{"formula": "Mg2SO", "sg": "No. 65", "xc": "DFT (LDA)", "mean electronic relative permittivity": 3.742, "long-wavelength refractive index (mean over directions)": 1.934}
{"formula": "orthorhombic silver gallium disulfide", "case": "Si_Ga", "xc": "DD-RSH-CAM", "transition level above valence band (+1/0) [eV]": 2.91, "transition level below conduction band (+1/0) [eV]": 0.03}
{"formula": "Ba6Bi2NS", "sg": "Fm-3m", "xc": "r²SCAN+rVV10", "permittivity at 633 nm (ε1)": 11, "permittivity at 633 nm (ε2)": 5.5}
{"formula": "Ge3SeS2", "sg": "No. 11", "xc": "r²SCAN+SOC", "remark": "The undoped crystal's own electrons and holes change the coefficient by 10 μV/K or more up to 10¹⁸ per cm³ at 600 K and up to 10¹⁹ at 900 K, and the second set's often at heavier doping and lower temperature too. Those values, of which some even have their sign reversed, hang on the gap, and on giving electrons and holes the same relaxation time. r2SCAN usually makes a gap too narrow. HSE06 gives these bands a gap of 0.88 eV", "undoped Seebeck coefficient (third, 300 K) [μV/K]": -392, "undoped Seebeck coefficient (third, 600 K) [μV/K]": -205, "undoped Seebeck coefficient (third, 900 K) [μV/K]": -194}
{"formula": "sinoite (disilicon dinitride oxide)", "case": "Va_O–Al_Si complex", "xc": "hybrid DFT (HSE06)", "remark": "shallow levels aren't counted", "highest stable charge [e]": 1, "lowest stable charge [e]": -1}
{"formula": "IrZrHf2", "sg": "No. 63", "xc": "DFT (r2SCAN)", "energy of formation [eV per atom]": -0.54}
{"formula": "PtIrRhHf", "sg": "No. 47", "xc": "DFT (r2SCAN)", "remark": "metallic, and in good metals electrons carry most of the heat", "bulk over shear modulus": 1.74, "longitudinal sound speed [km/s]": 5.11, "transverse sound speed [km/s]": 2.91, "mean sound speed [km/s]": 3.24, "Debye temperature [K]": 387, "minimum lattice thermal conductivity [W/(m K)]": 0.98}
{"formula": "CdAuCa", "sg": "No. 62", "xc": "DFT (r2SCAN)", "elastic constant (C44) [GPa]": 33.0, "elastic constant (C55) [GPa]": 18.9, "elastic constant (C66) [GPa]": 29.0}
{"formula": "a-SiO2–Y2O3–SrO–Al2O3 (84.9 mol% SiO2, 4.3 mol% Y2O3, 7.5 mol% SrO, 3.2 mol% Al2O3)", "xc": "a learned potential", "density [g/cm³]": 2.621, "number density [atoms/nm³]": 67.594, "mean coordination of the cations": 4.367}
{"formula": "Cd3PCl3", "sg": "No. 6", "xc": "PET-OMat-S (machine-learned potential)", "lowest optical phonon at the zone centre (negative if imaginary) [cm⁻¹]": 29.65}
{"formula": "YGe2NbO8", "sg": "No. 119", "case": "Fe_Ge (site 1 of 2), 1 of 6 replaced", "xc": "PBEsol+SOC", "largest spin moment on one atom [μB]": 2.953, "largest orbital moment on one atom, in size [μB]": 0.011}
{"formula": "Al4Y6CdMg", "sg": "No. 123", "case": "periodic 1/1 multilayer", "xc": "DFT (r2SCAN)", "remark": "doubtful: differences from other cells or methods may come from unequal k-meshes, smearings or other settings", "lattice constant a [Å]": 3.625, "lattice constant c [Å]": 22.36, "mean distance from Mg to its 14 nearest neighbours [Å]": 3.439, "mean distance from Cd to its 14 nearest neighbours [Å]": 3.413}
{"formula": "V2Ti4O11", "sg": "No. 2", "xc": "r²SCAN+U", "density [g/cm³]": 4.38, "energy above competing phases [meV/atom]": 11}
{"formula": "Hg4CdSe3STe", "sg": "No. 20", "case": "-2% equibiaxial strain in (010)", "xc": "DFT (PBEsol)", "volume [Å³ per atom]": 28.7}
{"formula": "Zr9Ta4Pt", "sg": "P63/mmc", "xc": "DFT (r2SCAN)", "states at Fermi level with spin-orbit coupling [per eV per atom]": 1.13, "cohesive energy with spin-orbit coupling [eV/atom]": 6.27}
{"formula": "AgK5O2S", "sg": "No. 123", "case": "fixed K5AuO2S cell", "xc": "DFT (PBEsol)", "lowest optical phonon at the zone centre (negative if imaginary) [cm⁻¹]": 49.31}